DFT results

[r2SCAN+U] Al0.75Fe0.25BO3 in R-3c, #167, disordered solid solution: mean nearest neighbour distances (Fe–O) = 2.02 Å, mean nearest neighbour distances (Al–O) = 1.93 Å
[r²SCAN] Ca2Hf3S8 in C2/m, #12: theoretical least direct gap with spin-orbit coupling = 2.03 eV